Calculations on hexagonal TaSi2 with PBEsol+SOC yield an rms Fermi velocity of 0.43 ×10⁶ m/s, a ħω_ln of 24 meV, an α²F(ω)/ω-weighted RMS phonon energy of 29 meV, an Eliashberg function moment 2∫ω α²F(ω) dω of 350 meV², an energy below which phonons contribute 50% of the EPC constant λ of 20 meV and an energy of the highest-frequency phonon mode of 52 meV.